| crystal | symmetry | theory | real part ε1 of the complex permittivity for 633 nm light | ε″(633 nm) |
|---|---|---|---|---|
| Pt2Cu2Ge | R-3m, rhombohedral | r²SCAN | -7.3 | 16 |